{"formula": "TiTaAl6", "sg": "C2/m", "xc": "GGA-PBE", "unit cell volume (16 atoms) [Å³]": 254.9}
{"formula": "Li2WTcO6", "sg": "R3", "xc": "r²SCAN+U", "unit cell volume (hexagonal axes) [Å³]": 303.0, "number of formula units Z": 3}
{"formula": "tetragonal lead titanate", "sg": "P4mm", "xc": "B3LYP", "unit-cell volume (Z = 1) [Å³]": 72.20, "volume per atom [Å³]": 14.44}
{"formula": "Y4Bi2AsTe", "sg": "P2/m", "xc": "r2SCAN meta-GGA", "volume of the conventional unit cell [Å³]": 233.5, "number of atoms in the cell": 8}